Calculated properties

crystal	space group	system	functional	result
Na3NpO4(OH)2·6H2O	C2/c	neptunium-237 Mössbauer spectra	r2SCAN+rVV10	isomer shift against NpAl2 (Np) -80 mm/s; quadrupole coupling (Np) -139.23 mm/s; field gradient Vzz (Np) -71.2 ×10²¹ V/m²; field gradient's asymmetry (Np) 0.47
Cs3Np2Cl9	R-3c	neptunium-237 Mössbauer spectra	r²SCAN	isomer shift against NpAl2 (Np) 27 mm/s
RbPbNpCl6	P-31c	neptunium-237 Mössbauer spectra	r²SCAN	isomer shift against NpAl2 (Np) 30 mm/s
KAuNpS3	Cmcm	neptunium-237 Mössbauer spectra	r2SCAN+rVV10	isomer shift against NpAl2 (Np) 2 mm/s